[DFT-r2SCAN] Ni3PtSb8 [P2/m]: mean E_vac for a set of vacancies = 1.68 eV
[DFT-r2SCAN] Nb3Sc2Si3 [Amm2]: mean E_vac for a set of vacancies = 2.64 eV